We ran r2SCAN meta-GGA on Sc₅ZrCo₄ in #123 and found that its cell volume V is 179.2 Å³, its number of formula units Z is 1 and its volume per atom is 17.92 Å³.
When CaMgC4 in Cm is calculated with GGA-PBE, the cell volume V (Z = 2) is 171.8 Å³.
We ran BEEF-vdW on CaMgAu₂Zn in #22 and found that its cell volume V is 444.0 Å³, its number of atoms in the cell is 20 and its volume per atom is 22.20 Å³.
We ran PET-MAD-S 1.6 (machine-learned potential) on CsRbAg₂SSe in #6 and found that its cell volume V is 222.4 Å³ and its number of formula units Z is 1.
When KBa₂O₆I in #225 is calculated with BEEF-vdW, the cell volume V (Z = 4) is 673.3 Å³.
When Ru₇Rh in #42 is calculated with GFN1-xTB (tight binding), the cell volume V is 451.5 Å³, the number of atoms in the cell is 32 and the volume per atom is 14.11 Å³.
We ran PET-OMAD-S (machine-learned potential) on NaCu₂PSe₂S₂ in #42 and found that its cell volume V is 638.9 Å³ and its number of atoms in the cell is 32.
We ran r2SCAN+rVV10 on MoCrP4 in Cm and found that its cell volume V (Z = 2) is 162.5 Å³ and its volume per atom is 13.54 Å³.
When HgZn₅S₆ in #6 is calculated with DFT-LDA, the cell volume V is 239.4 Å³, the number of atoms in the cell is 12 and the volume per atom is 19.95 Å³.
When HfNb3N4 in P-6m2 is calculated with DFT-LDA, the cell volume V is 85.03 Å³, the number of atoms in the cell is 8 and the volume per atom is 10.63 Å³.
When Al₂AsP in #115 is calculated with PET-MAD-S 1.6+D3(BJ) (machine-learned potential), the cell volume V is 85.54 Å³ and the number of formula units Z is 1.
We ran GGA-PBEsol on half-Heusler HfCoSb in F-43m and found that its cell volume V is 215.4 Å³ and its number of formula units Z is 4.